First-principles data

Task: estimate the r2SCAN meta-GGA result for ZrTa4Nb5 (#123).
Answer: unscreened plasma energy of free electrons 6.59 eV, least unscreened plasma energy over polarisations 4.72 eV, lowest plasmon 13.51 eV, plasmonic quality −ε1/ε2 at 633 nm 0.52, sunlight absorbed by an opaque piece 31 % and daylight through a 10 nm film 34 %

Q: What does r2SCAN meta-GGA give for ErAsSe (#62) (evaluated at temperature T = 300 K)?
A: The median speed (heat carriers along the best direction) is 1.5 km/s and the median lifetime (heat carriers along the best direction) is 9.1 ps.

Task: estimate the r2SCAN+rVV10 result for TeSe5 (#5).
Answer: energy of formation -0.01 eV/atom

Task: estimate the r2SCAN+rVV10 result for MgHgSeS (#160).
Answer: distance to the next valence band 0.00 eV

Q: What does r2SCAN+rVV10 give for AgBi (#11)?
A: The elastic constant (C44) is 14.6 GPa, the elastic constant (C55) is 12.9 GPa, the elastic constant (C66) is 36.6 GPa, the elastic constant (C15) is -0.3 GPa, the elastic constant (C25) is 0.0 GPa and the elastic constant (C35) is 0.1 GPa.

Q: What does r2SCAN+rVV10 give for a TiTe2 contact to 1L ZrS2?
A: The unrelaxed work of separation is 0.267 J/m², the spacing is 3.374 Å, the work function of the contact is 5.018 eV and the change of vacuum level on adding the sheet is 0.325 eV.

Q: What does r2SCAN meta-GGA give for the 155Gd Mössbauer resonance in Cs2Gd4Cu4S9 (#12)?
A: The mean isomer shift against a source in SmPd3 is 0.55 mm/s.

Task: estimate the r2SCAN+rVV10 result for Sr2PbSe3 (#71).
Answer: mean Bader basin volume (Sr) 19.4 Å³, mean Bader basin volume (Pb) 26.2 Å³ and mean Bader basin volume (Se) 38.3 Å³